First-principles data

Calculations on the (001) Y$_2$PtSi surface (space group P2$_1$/m, monoclinic) (21.9 Å thick film) with r2SCAN+SOC (remark: doubtful: it includes the strain energy of another functional's geometry) yield a specific surface energy of 1.31 J m⁻².

With r2SCAN+SOC, we obtain for ZrPdSi (space group P-62m) (remark: doubtful: it includes the strain energy of another functional's geometry) an E$_f$ of -1.00 eV atom⁻¹.

Calculations on Na$_3$AgGe (space group Cmcm, orthorhombic) with HSE06 yield a calculated band-gap energy of 0.00 eV.

With r2SCAN+rVV10, we obtain for C$_{12}$H$_{17}$N$_3$O$_2$S (space group P$\bar{1}$, triclinic) a shortest H–N bond length of 1.05 angstrom, a shortest C–H bond length of 1.09 angstrom, a shortest C–N bond length of 1.16 angstrom, a shortest C–O bond length of 1.24 angstrom, a nearest-neighbour spacing d(C–C) of 1.39 angstrom and a shortest C–S bond length of 1.74 angstrom.

With r²SCAN, we obtain for MnRh$_4$Al$_5$ (space group P4/mmm, tetragonal) a bulk modulus K of 176 GPa.

With r2SCAN+rVV10, we obtain for C$_{22}$H$_{14}$F$_2$ (space group P$\bar{1}$, triclinic) an atomic volume of 9.6 Å³ per atom.

Calculations on Ba$_2$MgBi$_2$ (space group Cmc2$_1$, orthorhombic) (uniaxially strained by -2.4% along [010]) with PET-OMat-S (machine-learned potential) yield an atomic volume of 41.1 Å³ per atom.

Calculations on MoRh (space group P4/mmm, tetragonal) with r²SCAN yield a ρλ figure of merit for basal-plane transport of 7.011 10⁻¹⁶ Ω m² and a ρλ product along [001] of 7.889 10⁻¹⁶ Ω m².

Calculations on Eu$_3$Sb$_4$S$_9$ (space group Pnma, orthorhombic) with HSE06, corrected for spin-orbit coupling yield an E$_f$ of -1.04 eV atom⁻¹.

With r²SCAN, we obtain for In$_5$Ga$_4$ (space group C2/m, monoclinic) (remark: metallic, and in good metals electrons carry most of the heat) a B/G of 5.99, a longitudinal elastic wave velocity (v$_l$) of 2.87 km/s, a sound velocity v$_T$ (shear mode) of 1.06 km/s, a mean sound speed of 1.21 km/s, a Debye temperature of 126 K and an amorphous limit of the lattice thermal conductivity of 0.34 W/mK.

Calculations on RbPaOSe$_2$ (space group P2$_1$/m, monoclinic) with r2SCAN+rVV10 shifted to the HSE06 gap yield a 589 nm refractive index along an indicatrix axis inclined at 18° to a of 2.13, a RI at 589 nm (34° from the c axis) of 2.32 and a n$_b$(589 nm) of 2.55.

Calculations on Ag2HgSnSe2S2 (space group C2) (wavelength: 248) with HSE06 with independent particles, at long wavelengths yield a zero-frequency refractive index n(0) from HSE06 bands in the IPA of 2.64 and a static-limit birefringence Δn(0) at the HSE06 independent-particle level of 0.025.

With r2SCAN+U, we obtain for Fe$_5$O$_8$ (space group C2/m, monoclinic) a net magnetization of 0.31 μ_B/atom.

With r2SCAN+rVV10, we obtain for Pnma YCrO3(001) on P-4m2 Ga2AsP(100) [zincblende (110)] an ideal work of separation of 1.55 J m⁻², a smallest cross-interface atomic separation of 1.97 angstrom and an interfacial dipole energy of -1.25 eV.

With r²SCAN, we obtain for FeNiRh$_4$Al$_2$ (space group P4/mmm, tetragonal) a saturation magnetisation μ_0M_s of 0.72 T.

With r²SCAN, we obtain for MgCdS2 (space group P3m1) a mean Bader charge on magnesium atoms of 1.70 e, a mean Bader charge on cadmium atoms of 0.92 e and a mean Bader charge on sulfur atoms of -1.31 e.